DFT results

Calculations on Th2Zn (space group I4/mcm) with r²SCAN yield a L* value of 90, a CIELAB a* of 0.00, a CIELAB b* of 0.00 and a C*ab of 0.00.
With r²SCAN, we obtain for Zr2PdZn (space group P4/mmm, No. 123) a L* value of 80, a CIELAB a* of -2, a CIELAB b* of 10 and a C*ab of 11.
Calculations on ScTi3Pd12 (space group P4/mmm) with r²SCAN yield a L* value of 84, a CIELAB a* of 3, a CIELAB b* of 5 and a C*ab of 6.
With r2SCAN+rVV10, we obtain for CaAgBi (space group P63/mmc, No. 194) a L* value of 81, a CIELAB a* of -3, a CIELAB b* of -1 and a C*ab of 3.
With r²SCAN, we obtain for La3Cu2Ga7 (space group R-3m, No. 166) a L* value of 83, a CIELAB a* of -2, a CIELAB b* of 1 and a C*ab of 2.
Calculations on Sc2BiN (space group P4/nmm, No. 129) with r²SCAN yield a L* value of 71, a CIELAB a* of -1, a CIELAB b* of -2 and a C*ab of 2.
With r²SCAN, we obtain for Hf5Ge3P (space group P63/mcm) a L* value of 77, a CIELAB a* of -4, a CIELAB b* of 3 and a C*ab of 5.
With r2SCAN+U, we obtain for YbMnO4 (space group I41/amd) a L* value of 51, a CIELAB a* of -4, a CIELAB b* of 1 and a C*ab of 4.
Calculations on FrZn3F9 (space group P6/mmm, No. 191) with r²SCAN yield a L* value of 66, a CIELAB a* of -5, a CIELAB b* of 38 and a C*ab of 38.
Calculations on Zr2Pt2Au (space group P4/mbm, No. 127) with r²SCAN yield a L* value of 73, a CIELAB a* of 3, a CIELAB b* of -2 and a C*ab of 4.
With r²SCAN, we obtain for Ca2Cu5Ga4 (space group Fmmm, No. 69) a L* value of 82, a CIELAB a* of -2, a CIELAB b* of 8 and a C*ab of 8.
With r²SCAN, we obtain for Zr4RuCu3 (space group P4/mmm, No. 123) a L* value of 77, a CIELAB a* of 3, a CIELAB b* of 9 and a C*ab of 9.
Calculations on LaAgSi (space group P63/mmc) with r²SCAN yield a L* value of 72, a CIELAB a* of 4, a CIELAB b* of 3 and a C*ab of 5.
Calculations on MnTe2 (space group R-3m, No. 166) with r2SCAN+rVV10 yield a L* value of 73, a CIELAB a* of -3, a CIELAB b* of 3 and a C*ab of 4.
With r2SCAN+rVV10, we obtain for Sr3As (space group R-3m, No. 166) a L* value of 60, a CIELAB a* of -5, a CIELAB b* of 13 and a C*ab of 14.
Calculations on Sr3CaY3Te8 (space group R-3m, No. 166) with r2SCAN+rVV10 yield a L* value of 55, a CIELAB a* of 3, a CIELAB b* of -13 and a C*ab of 14.
Calculations on La3CoIn (space group P63/mmc) with r²SCAN yield a L* value of 78, a CIELAB a* of 3, a CIELAB b* of -2 and a C*ab of 4.
Calculations on DyS2 (space group P4/nmm, No. 129) with r²SCAN yield a L* value of 72, a CIELAB a* of 7, a CIELAB b* of 45 and a C*ab of 45.
Calculations on Rh4Zn3Sn (space group P4/mmm, No. 123) with r²SCAN yield a L* value of 77, a CIELAB a* of -1, a CIELAB b* of 1 and a C*ab of 2.
Calculations on Mg3ZrAg4 (space group P4/mmm, No. 123) with r²SCAN yield a L* value of 80, a CIELAB a* of 2, a CIELAB b* of -5 and a C*ab of 5.
With r²SCAN, we obtain for TiTaRh2 (space group P4/mmm) a L* value of 79, a CIELAB a* of 0.00, a CIELAB b* of 3 and a C*ab of 3.
Calculations on Mg4RhPt2 (space group R-3m, No. 166) with r²SCAN yield a L* value of 84, a CIELAB a* of -2, a CIELAB b* of 7 and a C*ab of 8.
Calculations on CaAl2Si2 (space group P-3m1, No. 164) with r²SCAN yield a L* value of 74, a CIELAB a* of 0.00, a CIELAB b* of -6 and a C*ab of 6.
With r²SCAN, we obtain for AgGa5Bi (space group P4/mmm, No. 123) a L* value of 93, a CIELAB a* of 0.00, a CIELAB b* of 0.00 and a C*ab of 0.00.